| crystal | symmetry | method | remark | net magnetic moment [μB per formula unit] |
|---|---|---|---|---|
| Cu2CoSe3 | I4/mmm, no. 139 | r2SCAN+rVV10 | - | 1.70 |
| ScNi4Al | P-6m2, no. 187 | r²SCAN | - | 0.00 |
| ZrFe2Ir4Pt | I4/mmm | r²SCAN | - | 0.00 |
| Ba2FeO2F2 | I4/mmm, no. 139 | PBEsol+SOC | another spin order may be lower | 3.52 |
| SnSiF6 | P1, no. 1 | PBEsol | - | 0.00 |
| FeAu5 | Cmmm, no. 65 | PBEsol | another spin order may be lower | 3.18 |
| MgLu2IrO6 | R-3, no. 148 | MS-B86bl | another spin order may be lower | 0.96 |
| Sn2(BF4)F3 | P31m | rev-vdW-DF2 | - | 0.00 |
| La4MgSb5 | I4/m | r²SCAN | - | 0.00 |
| Mn3Ag2Al5 | P4/mmm, no. 123 | PBEsol | another spin order may be lower | 6.49 |
| FeIr2Pt | I-4m2, no. 119 | HISS | - | 4.16 |
| LiPd2ScTe2 | R-3m, no. 166 | r2SCAN+rVV10 | - | 0.00 |